We ran r²SCAN+rVV10 on Ba2Bi2O2Te3 [C2/m] (at 600 K) and found that its lattice thermal conductivity (a) is 0.49 W/(m K), its lattice thermal conductivity (b) is 1.2 W/(m K) and its lattice thermal conductivity (c) is 0.57 W/(m K).
When cubic BaSnO3 [Pm-3m] (at 600 K) is calculated with DFT (r2SCAN), the lattice thermal conductivity is 4.0 W/(m K), the isotopically pure lattice thermal conductivity is 4.0 W/(m K), the lattice thermal conductivity in 100 nm grains is 3.3 W/(m K), the lattice thermal diffusivity is 1.4 mm²/s, the isochoric heat capacity is 2.78 MJ/(m³ K) and the heat capacity weighted anharmonic linewidth percent of frequency is 5.5.
We ran r²SCAN+U on rhombohedral Ni1 O8 Se2 Sr1 [R-3, No. 148] (evaluated at temperature T = 300 K) and found that its lattice thermal conductivity is 1.6 W/(m K), its isotopically pure lattice thermal conductivity is 1.6 W/(m K), its lattice thermal conductivity in 100 nm grains is 1.5 W/(m K), its lattice thermal diffusivity is 0.67 mm²/s, its isochoric heat capacity is 2.42 MJ/(m³ K) and its heat capacity weighted anharmonic linewidth percent of frequency is 3.9.
When orthorhombic Ca1 O6 Pt3 [Cmmm, No. 65] (evaluated at temperature T = 300 K) is calculated with DFT (r2SCAN), the lattice thermal conductivity is 44 W/(m K), the isotopically pure lattice thermal conductivity is 44 W/(m K), the lattice thermal conductivity in 100 nm grains is 18 W/(m K), the lattice thermal diffusivity is 17 mm²/s, the isochoric heat capacity is 2.57 MJ/(m³ K) and the heat capacity weighted anharmonic linewidth percent of frequency is 0.57.